Simulation summary

Compound & Space group & Functional & Mean phonon frequency by HSE06 [cm⁻¹] & Zero-point energy by HSE06 [meV per atom] & Lowest phonon among the waves that double the cell (negative if imaginary) by HSE06 [cm⁻¹] & Top of the phonon spectrum by HSE06 [cm⁻¹] & Mean force constant of Ti by HSE06 [N/m] & Mean frequency of Ti's vibrations by HSE06 [cm⁻¹] \\
\hline
Sc$_{2}$Ti$_{2}$O$_{7}$ & C2/m & harmonic phonons in HSE06 (as a correction to r2SCAN's) & 392 & 72.8 & 81 & 1000 & 512 & 373 \\